P-62m Pd2Si(10-10) on I41/amd GdVO4(100)
functional: r2SCAN+rVV10
minimum distance across the interface d_min: 1.71 Å
interfacial dipole: 0.223 eV

Cmcm Nb2B3(010) on C2/c GdNbO4(010)
functional: r2SCAN+rVV10
minimum distance across the interface d_min: 2.09 Å
interfacial dipole: 0.26 eV